First-principles data

crystal & symmetry & method & result \\
\hline
kagome-staircase manganese orthovanadate & - & r²SCAN+U & on-site magnetic moment m_V 0.08 Bohr magnetons \\
HfNiIrPt & Pmmm & r2SCAN & on-site magnetic moment m_Hf -0.05 Bohr magnetons; on-site magnetic moment m_Ni 0.55 Bohr magnetons; on-site magnetic moment m_Ir 0.18 Bohr magnetons; on-site magnetic moment m_Pt 0.11 Bohr magnetons \\
CoPd2Ag & R3m & r2SCAN & on-site magnetic moment m_Co 2.25 Bohr magnetons \\
TlSrCeCl6 & P-31c & r²SCAN+U & on-site magnetic moment m_Ce 0.99 Bohr magnetons \\
TiVCrMn & P4mm & r2SCAN & on-site magnetic moment m_Ti -0.68 Bohr magnetons; on-site magnetic moment m_V -1.69 Bohr magnetons; on-site magnetic moment m_Cr 2.03 Bohr magnetons; on-site magnetic moment m_Mn 2.71 Bohr magnetons \\
Sr2NiNbO6 & I4/m & r²SCAN+U & on-site magnetic moment m_Ni 1.11 Bohr magnetons \\
Hf5Co4Rh & P4/mmm & r2SCAN & on-site magnetic moment m_Rh 0.19 Bohr magnetons \\
EuVO4 & I41/amd & r2SCAN & on-site magnetic moment m_Eu 5.93 Bohr magnetons \\
CrSI & Pmmn & r²SCAN+rVV10 & on-site magnetic moment m_Cr 2.80 Bohr magnetons; on-site magnetic moment m_S -0.11 Bohr magnetons \\
Ti3CoPd2 & P4/mmm & r2SCAN & on-site magnetic moment m_Co 1.46 Bohr magnetons \\
PuRuB2 & Pnma & r2SCAN & on-site magnetic moment m_Pu 4.20 Bohr magnetons; on-site magnetic moment m_Ru -0.25 Bohr magnetons; on-site magnetic moment m_B -0.04 Bohr magnetons \\
NiRu3Rh2 & P-1 & r2SCAN & on-site magnetic moment m_Ni 0.39 Bohr magnetons \\